First-principles data

## TaV2Os [Fm-3m]
anisotropic Eliashberg theory in PBEsol results
superconducting temperature by anisotropic Eliashberg theory: 0.0 K